DFT results

## SrCu4Sb2 [R-3m]
DFT (r2SCAN) results
energy above hull: 64 meV/atom
cohesive energy: 3.50 eV/atom
states at Fermi level: 0.28 per eV per atom
unenhanced Sommerfeld coefficient: 4.62 mJ/(mol K²)
density: 7.15 g/cm³
formation energy with spin-orbit coupling: -0.294 eV/atom

## tungsten iron carbide W₆Fe₆C [No. 227]
DFT (r2SCAN) results
energy above hull: 76 meV/atom
cohesive energy: 6.37 eV/atom
states at Fermi level: 0.59 per eV per atom
unenhanced Sommerfeld coefficient: 18.1 mJ/(mol K²)
density: 14.4 g/cm³
formation energy with spin-orbit coupling: 0.056 eV/atom

## Co₂Pt₃ intermetallic [No. 213], double counting: fixed, bands: pbesol, kelvin: 600
PBEsol+DMFT at 600 K with a fixed double counting results
magnetic ions' share of the states at the poorer edge of the gap by DMFT, taken as 0 if there is no gap or a wide band sets it: 0.00 %
electronic heat capacity coefficient by DMFT: 98.0 mJ/(mol K²)

## non-crystalline Hf₀.₇₃Si₀.₂₇O₀.₈₄N₀.₇₇
r2SCAN+rVV10 results
remark: a learned potential made the glass
vibrational entropy at 300 K: 2.24 k_B per atom
zero-point energy: 78.4 meV/atom

## Hf₃NiAu₂Zn₃ intermetallic [No. 189]
DFT (r2SCAN) results
energy above hull: 33 meV/atom
cohesive energy: 4.32 eV/atom
states at Fermi level: 0.58 per eV per atom
unenhanced Sommerfeld coefficient: 12.42 mJ/(mol K²)
density: 12.89 g/cm³
formation energy with spin-orbit coupling: -0.457 eV/atom

## magnesium nickel silicide Mg₂Ni₃Si [No. 166], uniaxially strained by -3% along [0001], zero transverse strain
PBEsol+DMFT results
electronic heat capacity coefficient γ: 6.078 mJ/(mol K²)

## barium indium tantalum oxide Ba₄InTaO₈ [No. 65]
DFT (r2SCAN) results
isochoric heat capacity (50 K): 81 J/(mol K)
isochoric heat capacity (100 K): 171 J/(mol K)
isochoric heat capacity (200 K): 259 J/(mol K)
isochoric heat capacity (298 K): 298 J/(mol K)
isochoric heat capacity (600 K): 333 J/(mol K)
isochoric heat capacity (1000 K): 343 J/(mol K)

## YNiPd2Ga4 [R-3m]
DFT (r2SCAN) results
energy above hull: 90 meV/atom
cohesive energy: 4.15 eV/atom
states at Fermi level: 0.39 per eV per atom
unenhanced Sommerfeld coefficient: 7.44 mJ/(mol K²)
density: 8.12 g/cm³